CaRh2O4 (space group Pnma), at a temperature of 600 K by r²SCAN -> median speed (heat carriers along the best direction) 3.0 km/s, median lifetime (heat carriers along the best direction) 3.3 ps
AgScW2O8 (space group C2/c), at a temperature of 300 K by r²SCAN -> median speed (heat carriers along the best direction) 2.0 km/s, median lifetime (heat carriers along the best direction) 8.9 ps
AgIn5S8 (space group P-42m), at 600 K by r²SCAN+rVV10 -> median speed (heat carriers along the best direction) 1.2 km/s, median lifetime (heat carriers along the best direction) 3.9 ps
K2Zr(BO3)2 (space group R-3m), at 600 K by r²SCAN -> median speed (heat carriers along the best direction) 2.4 km/s, median lifetime (heat carriers along the best direction) 1.1 ps
SrRhRuO6 (space group P312), at 600 K by r²SCAN -> median speed (heat carriers along the worst direction) 1.7 km/s, median lifetime (heat carriers along the worst direction) 4.3 ps
Tm(SeO3)Cl (space group Pnma), at 600 K by r²SCAN -> median speed (heat carriers along the best direction) 2.1 km/s, median lifetime (heat carriers along the best direction) 2.5 ps
MnPdTeO6 (space group P-31c), at 600 K by r²SCAN+U -> median speed (heat carriers along the worst direction) 2.0 km/s, median lifetime (heat carriers along the worst direction) 6.9 ps
Ga2(HPO3)3 (space group P63/m), at a temperature of 600 K by r²SCAN -> median speed (heat carriers along the worst direction) 1.6 km/s, median lifetime (heat carriers along the worst direction) 5.1 ps
NiPdS4 (space group C2/c), at a temperature of 600 K by r²SCAN+rVV10 -> median speed (heat carriers along the best direction) 3.1 km/s, median lifetime (heat carriers along the best direction) 3.9 ps
BaGd2S4 (space group Pnma), at a temperature of 600 K by r²SCAN+rVV10 -> median speed (heat carriers along the worst direction) 1.5 km/s, median lifetime (heat carriers along the worst direction) 10 ps
Mg2Te3 (space group C2/c), at a temperature of 300 K by r²SCAN+rVV10 -> median speed (heat carriers along the worst direction) 0.94 km/s, median lifetime (heat carriers along the worst direction) 5.9 ps
Cu3(AsO4)2 (space group P-1), at a temperature of 600 K by r²SCAN -> median speed (heat carriers along the worst direction) 1.1 km/s, median lifetime (heat carriers along the worst direction) 4.0 ps
Cs4Pa3O10 (space group I4/mmm), at 300 K by r²SCAN -> median speed (heat carriers along the best direction) 1.9 km/s, median lifetime (heat carriers along the best direction) 6.7 ps
C22H12MnO8 (space group P-1), at a temperature of 300 K by r²SCAN+rVV10 -> median speed (heat carriers along the worst direction) 1.4 km/s, median lifetime (heat carriers along the worst direction) 5.5 ps
2H-WS2 (space group P63/mmc), at 300 K by r²SCAN+rVV10 -> median speed (heat carriers along the best direction) 2.5 km/s, median lifetime (heat carriers along the best direction) 73 ps
MgNi4O8 (space group R-3m), at a temperature of 300 K by r²SCAN+U -> median speed (heat carriers along the worst direction) 2.4 km/s, median lifetime (heat carriers along the worst direction) 28 ps
LaAs2P3 (space group P21/m), at 600 K by r²SCAN -> median speed (heat carriers along the worst direction) 1.1 km/s, median lifetime (heat carriers along the worst direction) 3.8 ps
AgTaTeO6 (space group P-31c), at a temperature of 300 K by r²SCAN -> median speed (heat carriers along the worst direction) 1.1 km/s, median lifetime (heat carriers along the worst direction) 6.0 ps
K2B2S7 (space group C2/c), at a temperature of 600 K by r²SCAN -> median speed (heat carriers along the worst direction) 1.4 km/s, median lifetime (heat carriers along the worst direction) 4.2 ps
La8O8Te3Se (space group P4/mmm), at a temperature of 300 K by r²SCAN -> median speed (heat carriers along the best direction) 1.7 km/s, median lifetime (heat carriers along the best direction) 6.7 ps
InTeI (space group P21/c), at a temperature of 300 K by r²SCAN+rVV10 -> median speed (heat carriers along the best direction) 0.85 km/s, median lifetime (heat carriers along the best direction) 8.9 ps
Sr2CuO2Cl2 (space group I4/mmm), at a temperature of 300 K by r²SCAN -> median speed (heat carriers along the worst direction) 1.1 km/s, median lifetime (heat carriers along the worst direction) 5.7 ps
NaTiF4 (space group Pbcn), at a temperature of 300 K by r²SCAN+U -> median speed (heat carriers along the worst direction) 1.6 km/s, median lifetime (heat carriers along the worst direction) 3.1 ps
PtSe2 (space group R-3m), at a temperature of 600 K by r²SCAN+rVV10 -> median speed (heat carriers along the best direction) 2.1 km/s, median lifetime (heat carriers along the best direction) 25 ps